DFT results

r²SCAN run on GdCu2Si2 [I4/mmm] finished: cell volume = 157.7 Å³, number of atoms in the cell = 10, volume per atom = 15.77 Å³
PBE+U run on FeCo3Si2O8 [Imma] finished: cell volume = 571.2 Å³, number of atoms in the cell = 56
MACE-MPA-0+D3(BJ) (machine-learned potential) run on CuSiAsS [R3m] finished: cell volume (hexagonal axes) = 223.2 Å³, number of atoms in the cell = 12, volume per atom = 18.60 Å³
MACE-MPA-0 (machine-learned potential) run on K5Sr2Bi3 [I4/mmm] finished: cell volume V (Z = 2) = 895.4 Å³